Computed values

According to HSE, the Ti-H pair (Ti_In–H_i) in c-diindium trioxide has an Eb (positive if bound) for Ti_In^+1 + H_i^+1 -> (Ti_In–H_i)^+2 of -0.24 eV.
At the r²SCAN level, the (01-13) surface plane of BiGeTe4 in P-3m1, no. 164 shows a surface energy of 0.2 J m-2.